According to vdW-DF-C09, trigonal VTaCSe2 (space group P3m1) has a volume per atom of 16 A^3/atom.
According to DFT (PBEsol), cubic ZrV3 (space group Fm-3m) has a C44 of 15.86 GPa, a Drude plasma energy ħω_p averaged over directions of 6.338 eV, a ρ × λ (directional average) of 4.844 10⁻¹⁶ Ω m², a polycrystalline Poisson's ratio ν (Hill average) of 0.424, a polycrystalline longitudinal sound velocity of 5.278 km/s and a transverse acoustic velocity vT in polycrystalline form of 1.920 km/s.
According to r2SCAN meta-GGA, Ba3AgF7 (space group Cmcm) has an energy separation ΔE to the next valence band of 0.27 eV.
According to r2SCAN meta-GGA, tetragonal Ti2Mn2CoIrSi2 (space group P-4m2) has an average Bader volume of Ti of 8.5 Å^3, an average Bader volume of Mn of 11.5 Å^3, an average Bader volume of Co of 13.0 Å^3, an average Bader volume of Ir of 19.1 Å^3 and an average Bader volume of Si of 12.3 Å^3.
According to r2SCAN+rVV10, I-42d ZnSnAs2(101) on P-3m1 MgBr2(0001) has a separation work of 0.127 J/m2, a minimum interfacial distance of 3.36 angstrom and an interface dipole of 0.136 eV.
According to r2SCAN+rVV10, C14H12Cl2N2O (space group P-1) has an average Bader volume of C of 9.6 Å^3, an average Bader volume of H of 6.3 Å^3, an average Bader volume of O of 18.1 Å^3, an average Bader volume of N of 12.8 Å^3 and an average Bader volume of Cl of 30.7 Å^3.
According to r2SCAN + SOC, holes in LaTaO4 (space group Pbca) has a maximum PF/τ at 300 K of 16 ×10¹⁰ W/(m K² s), a maximum PF/τ at 600 K of 31 ×10¹⁰ W/(m K² s) and a maximum PF/τ at 900 K of 35 ×10¹⁰ W/(m K² s).
According to r2SCAN+rVV10, monoclinic C10H14N2O6S2 (space group P21/c) has a volume per atom of 9 A^3/atom.
At the r2SCAN meta-GGA level, Zr3Ti2Ge3 (space group P63/mcm) shows an average Bader volume of Zr of 17.1 Å^3, an average Bader volume of Ti of 11.7 Å^3 and an average Bader volume of Ge of 23.5 Å^3.
At the r2SCAN shifted to the HSE06 gap level, monoclinic GeNb2O6 (space group C2/c) shows a principal index of refraction at λ = 589 nm with vibration direction 31° from c of 2.43, a RI at 589 nm (along b) of 2.48 and a refractive index at 589 nm in a direction 31° from the a axis of 2.72.
At the derived from HSE06, and from the study of self-trapping (r2SCAN+rVV10, with the carrier's self-interaction removed), with any spin-orbit correction level, cubic MgS (space group F-43m) shows a theoretical band gap (including any spin-orbit correction) minus the self-trapped hole level depth of 3.78 eV.
At the optB88-vdW level, W_Mo^0 (site 1 of 2) in orthorhombic ordered W0.25Mo0.75Se2 (space group Imm2) (24-atom cell, chemical potentials of the pure elements) (remark: doubtful: it includes the strain energy of another functional's geometry) shows a ΔEf of 0.4 eV.
At the DD-RSH-CAM level, Vac_S in orthorhombic Cd3SeS2 (space group Fdd2) (Wyckoff position 8a (0, 0, 0.13)) (remark: further charges may be stable) shows a transition level ε(0/2+) measured from the VBM of 1.59 eV and a transition level ε(0/2+) measured down from the CBM of 0.84 eV.
According to DD-RSH-CAM, Ba_K in orthorhombic K2LiInAs2 (space group Cmce) (crystallographic site 8f, atomic coordinates (0, 0.17, 0.73)) has a transition level ε(0/+) measured from the VBM of 1.71 eV and a transition level ε(0/+) measured down from the CBM of 0.02 eV.
At the SevenNet-0 (machine-learned potential) level, tetragonal Zr7Mo (space group P4/mmm) shows a volume per atom of 23 A^3/atom.
According to r2SCAN, against HSE06's band edges, N on O's site in Cu7ScAl6O14 (space group R-3) has an acceptor level above the VBM of 0.79 eV, a min(ET − EV, EC − ET) for the deepest defect level of 0.79 eV, a defect emission peak energy of 2.34 eV and a classical capture barrier of 3.48 eV.